Calculated properties

According to PBEsol+DMFT, a (100) film of HfZrCoAs (≈10-Å-thick layer with the outermost As substituted by P, indices in the ordered crystal's lattice basis) has a linear specific heat coefficient γ of 11.196 mJ/(mol K²).
According to PBEsol+DMFT, tetragonal CoPtNi2Ge2 (P4mm) (same cell size and shape as PdPtNi2Ge2) has a linear specific heat coefficient γ of 20.610 mJ/(mol K²).